formula  space group  system  theory  result
Ca2Pt3  Cmce  -  r²SCAN  field gradient Vzz (Ca) -1.93 ×10²¹ V/m²; field gradient's asymmetry (Ca) 0.10; quadrupole coupling size (Ca) 1.90 MHz; highest NQR line (Ca) 0.407 MHz
orthorhombic EuGa2Se2S2  No. 66  -  r2SCAN+rVV10  quadrupole coupling size (Ga) 12.9 MHz; highest NQR line (Ga) 6.46 MHz; field gradient Vzz (Se) -20.7 ×10²¹ V/m²; field gradient's asymmetry (Se) 0.53; field gradient Vzz (S) -8.89 ×10²¹ V/m²; field gradient's asymmetry (S) 0.59
FeCo5Li2  I4/mmm  on the lattice of FeCo5Zn2  GGA-PBEsol  density of states within about 0.2 eV of the Fermi level 1.075 states/eV per atom; spin polarisation near the Fermi level -68.56 %; largest spin moment on one atom 2.466 μB; magnetocrystalline anisotropy (positive for an easy axis) -0.127 meV/atom; magnetocrystalline anisotropy per volume (positive for an easy axis) -1.835 MJ/m³; orbital moment of the most magnetic element 0.047 μB
monoclinic Mg13Co  No. 12  (110)-oriented surface, top layer Mg, then Mg, Mg and 2 Mg  r²SCAN  outer atoms move out from slab middle (Mg) 0.14 Å